First-principles data

V5Sb4 in I4/m, V migration by the vacancy mechanism, path: the easiest by r2SCAN on a learned potential's paths -> activation barrier for hopping 2.08 eV
monoclinic Zn2Mn3O8 in C2/m, no. 12 by r2SCAN+U -> elastic constant C46 -18.1 GPa
tetragonal Y6Ru4AgAu in I4/mmm, no. 139 by GGA-PBEsol -> heat of formation -0.42 eV/atom
Zr4SnN3 in P63/mmc by r2SCAN meta-GGA -> mean Bader effective charge QB of Zr 1.72 e, mean Bader effective charge QB of Sn -0.98 e, mean Bader effective charge QB of N -1.96 e
Ba4SrZn in P4/mmm by r2SCAN meta-GGA -> Ba 5p PDOS per atom integrated over occupied states 6.0, centre of gravity of the occupied Ba 5p states with respect to the Fermi energy -14.62 eV, Zn 3d PDOS per atom integrated over occupied states 10, centre of gravity of the occupied Zn 3d states with respect to the Fermi energy -7.17 eV
F-43m ZnTe(110) on R3m GeTe(11-20) by r2SCAN+rVV10 with HSE06 band edges -> barrier height for electrons going from the substrate to the film 0.71 eV
hexagonal Ir3Zn4 in P63/m, no. 176 by r2SCAN meta-GGA -> CIELAB lightness L* 82, a* (CIELAB colour) -1, b* 4, CIELAB chroma C* 4
rhombohedral NaSmSe2 in R-3m, no. 166 by r2SCAN+rVV10 -> mean on-site interatomic force constant (IFC) for Na 29 N/m, mean on-site interatomic force constant (IFC) for Sm 121 N/m, mean on-site interatomic force constant (IFC) for Se 88 N/m